Simulation summary

Calculations on mu-Fe$_{7}$Ta$_{6}$ with r2SCAN meta-GGA yield a cell volume V (hexagonal axes, 39 atoms) of 556.9 Å³.

With r2SCAN meta-GGA, we obtain for B$_{2}$GeO$_{6}$Sr (P1) a volume of the unit cell of 106.3 Å³ and a number of atoms in the cell of 10.

Calculations on GaMgTiZn (Pmmm) with PET-MAD-S 1.6 (machine-learned potential) yield a unit cell volume (4 atoms) of 64.33 Å³ and a volume per atom of 16.08 Å³.

With GGA-PBEsol, we obtain for Cr2TaNbC4 (P2/m) a volume of the conventional unit cell of 77.92 Å³, a number of formula units Z of 1 and a volume per atom of 9.740 Å³.

Calculations on MgO$_{3}$Zr (R-3) with r2SCAN meta-GGA yield a unit-cell volume (hexagonal axes, Z = 6) of 348.0 Å³.

Calculations on Cr$_{2}$N (P-31m) with vdW-DF2 yield a volume of the conventional unit cell of 95.22 Å³ and a number of formula units Z of 3.

Calculations on AsBi$_{3}$Ca$_{2}$Sr$_{2}$Zn$_{2}$ (Cm) with r2SCAN meta-GGA yield a unit cell volume of 594.1 Å³ and a number of atoms in the cell of 20.

With optB88-vdW, we obtain for Ba$_{2}$CuGa$_{2}$Zn (P-6m2) a volume of the conventional unit cell of 170.9 Å³ and a number of formula units Z of 1.

Calculations on CuNi$_{2}$Zn (Fm-3m) with r2SCAN meta-GGA yield a unit cell volume (16 atoms) of 179.8 Å³.

Calculations on NiSi$_{2}$ (Fm-3m) with GGA-PBE yield a unit cell volume (12 atoms) of 161.3 Å³ and a volume per atom of 13.44 Å³.

With r2SCAN meta-GGA, we obtain for Sc3O4 (P-3) a conventional cell volume (63 atoms) of 775.5 Å³ and a volume per atom of 12.31 Å³.

With PBE+D3(BJ), we obtain for Ga$_{2}$La$_{3}$ScTe$_{9}$ (P31m) a unit-cell volume of 536.1 Å³ and a number of atoms in the cell of 15.

With r²SCAN+rVV10, we obtain for stannite-type CdCu$_{2}$GeTe$_{4}$ a unit cell volume of 450.7 Å³ and a number of atoms in the cell of 16.

With EAM (force field), we obtain for Mo$_{2}$Ta (Fmmm) a unit-cell volume of 195.3 Å³, a number of formula units Z of 4 and a volume per atom of 16.27 Å³.

With r2SCAN meta-GGA, we obtain for As$_{2}$NaNbSi$_{10}$Ti$_{4}$Zr (Pmm2) a volume of the unit cell of 308.6 Å³ and a number of atoms in the cell of 19.

Calculations on CaO$_{4}$Ru (I4$_{1}$/amd) with GGA-PBEsol yield a cell volume V (Z = 4) of 350.0 Å³ and a volume per atom of 14.58 Å³.

Calculations on alpha-MoO$_{4}$Zn with r2SCAN meta-GGA yield a cell volume V (36 atoms) of 517.3 Å³ and a volume per atom of 14.37 Å³.

Calculations on PbSc$_{4}$Te$_{3}$ (Pm-3m) with MACE-MPA-0 (machine-learned potential) yield a volume of the unit cell of 206.8 Å³, a number of formula units Z of 1 and a volume per atom of 25.85 Å³.

Calculations on Al$_{3}$Ca$_{2}$Zn (R-3m) with GGA-PBEsol yield a unit cell volume (hexagonal axes) of 366.7 Å³, a number of atoms in the cell of 18 and a volume per atom of 20.37 Å³.

With r2SCAN meta-GGA, we obtain for LuMn5Bi6 (R-3) a cell volume (hexagonal axes) of 923.4 Å³ and a number of atoms in the cell of 36.

With SevenNet-l3i5 (machine-learned potential), we obtain for GeO$_{6}$ReSr$_{2}$ (P-3m1) (remark: not the ground state) a unit-cell volume (Z = 1) of 137.5 Å³.

With GGA-PBEsol, we obtain for AlGaP$_{2}$ (P3m1) a volume of the conventional unit cell of 81.18 Å³ and a number of formula units Z of 1.

With GGA-PBE, we obtain for GeO$_{4}$Sn (P2) a cell volume V of 294.2 Å³ and a number of formula units Z of 3.

Calculations on AsCoKO$_{4}$ (R-3) with r²SCAN+U+rVV10 yield a volume of the conventional unit cell (hexagonal axes, Z = 6) of 624.1 Å³.

With PET-OMAD-S+D3(BJ) (machine-learned potential), we obtain for WMoS2Te2 (Cm) a conventional cell volume of 241.1 Å³ and a number of formula units Z of 2.

Calculations on LaAg2ZnIn (Cmcm) with HSE06 hybrid DFT yield a unit cell volume of 464.2 Å³ and a number of formula units Z of 4.

With HSE06 hybrid DFT, we obtain for Ba$_{3}$SeSi (Imma) a unit cell volume (Z = 4) of 867.9 Å³ and a volume per atom of 43.39 Å³.

With r2SCAN meta-GGA, we obtain for Ba$_{5}$O$_{96}$RaTa$_{36}$ (C2) a cell volume (276 atoms) of 3629 Å³ and a volume per atom of 13.15 Å³.

With AM05, we obtain for Zr2Pt3Al (R-3m) a unit-cell volume (hexagonal axes, Z = 3) of 300.5 Å³.

With r²SCAN+rVV10, we obtain for Se$_{4}$Zr (P2$_{1}$/m) a conventional cell volume (Z = 2) of 261.8 Å³.

Calculations on Ni2VSi (Pmc21) with r2SCAN meta-GGA yield a unit cell volume of 93.31 Å³ and a number of formula units Z of 2.

With r²SCAN+U, we obtain for CrF$_{8}$Ti (P-1) a conventional cell volume of 850.8 Å³, a number of atoms in the cell of 60 and a volume per atom of 14.18 Å³.